PBEsol run on V₂CSn MAX phase (P6₃/mmc, #194) finished: incompressibility = 143 GPa
r2SCAN run on Sr₃Al₃Ge₂SbO₁₄ (P321, #150) finished: pressure coefficient of the highest-frequency mode = 4.8 cm-1/GPa, −∂ln ν/∂ln V for the topmost phonon mode = 0.59, minimum mode Grüneisen parameter γ_min (ω ≥ 50 cm-1) = -0.6, K_0 = 108 GPa
r2SCAN+U run on K₂Na₄Fe₂O₅ (P4₂/mnm, #136) finished: DOS effective mass m_d* of the conduction band = 0.67 m₀, effective density of states in the conduction band at 300 K = 1.4e+19 per cm³, spacing of the two lowest conduction bands in the spin channel of the CBM = 1.11 eV, m_h* = 8.7 m₀, m_h* (DOS) = 12 m₀, effective density of states for holes at T = 300 K = 1e+21 per cm³
PBEsol+DMFT run on corundum V₂O₃ finished: largest lasting magnetic moment of any d shell in the paramagnetic regime = 1.083 μ_B, maximum equal-time d-shell moment = 1.884 μ_B, m*/m_band = 3.042
r2SCAN run on HfTi₂Co₄As₄ (Pm, #6) finished: Hf 5d PDOS per atom integrated over occupied states = 3.2, Hf 5d-band center vs. E_F (occupied states) = -3.22 eV, Ti 3d PDOS per atom integrated over occupied states = 3.0, Ti 3d-band center vs. E_F (occupied states) = -2.22 eV, Co 3d PDOS per atom integrated over occupied states = 7.9, Co 3d-band center vs. E_F (occupied states) = -2.06 eV
r2SCAN + SOC run on Rb₂CoMnS₄ (Fddd, #70) finished: Co orbital moment for magnetization along the c axis = 0.064 μ_B
r2SCAN run on RhCu₆Au (P4/mmm, #123) finished: Rh-site V_zz = -2.04 ×10²¹ V/m², rhodium electric field gradient (EFG) asymmetry parameter = 0.00
r2SCAN run on Mg3ZnO4 (Cmmm), at 600 K finished: wavenumber below which vibrational modes carry 50% of the heat current = 102 1/cm, wavenumber below which vibrational modes carry 90% of the heat current = 395 1/cm
r2SCAN run on MnFe₂Zn₆ (C2/m, #12) finished: magnetic moment at the Mn site = 3.56 μ_B, magnetic moment at the Fe site = 2.70 μ_B
r2SCAN run on Cu₂MgSbS₄ (I4̄2m, #121) finished: color coordinate L* = 60, CIE a* = -2, yellowness (b*) = 0.00, chroma (C*_ab) = 2
r2SCAN with HSE06 band edges run on ScGa₇N₈ (Cm, #8), Mg incorporated on the Ga sublattice (Mg_Ga), Wyckoff site 4b, x = 0.25, y = 0.25, z = 0.5, growth conditions minimizing the defect formation energy (remark: further charges may be stable) finished: energy of defect formation with the Fermi level at the gap centre = 0.91 eV
r2SCAN run on Co₃Cu (R3̄m, #166) finished: d ln M/d ln V = 0.46, hydrostatic bulk modulus = 199 GPa
r2SCAN+rVV10 run on trigonal CaMg₂As₂ (0001) covered by tetragonal HfH₂ (101) finished: smallest cross-interface atomic separation = 2.16 Å, interface dipole = 1.17 eV
r2SCAN shifted to the HSE06 gap run on CsK₂Sc(PO₄)₂ (P3̄m1, #164) finished: ordinary-ray index of refraction at a wavelength of 589 nm = 1.67, refractive index along the c axis at 589 nm = 1.66
r2SCAN+U run on BeMoF₅ (C2/c, #15) finished: valence-band separation E_v1 − E_v2 within the VBM spin channel = 0.01 eV
r2SCAN run on CoCr₂Se₃S (Cm, #8) finished: maximum phonon frequency = 345 1/cm, highest LO phonon frequency at Γ = 341 1/cm, average phonon frequency = 189 1/cm, Debye temperature from the mean phonon frequency = 363 K, width of the largest phonon bandgap = 22 1/cm, zero-point energy (ZPE) = 35.1 meV atom⁻¹